crystal & space group & functional & conduction-band effective mass [m_e] \\
\hline
K$_{4}$HI$_{3}$ & Pm$\bar{3}$m, No. 221 & LDA & 0.65 \\